Task: estimate the r2SCAN result for YNiGa$_{5}$ in P4/mmm.
Answer: resistivity at 300 K 17 μΩ cm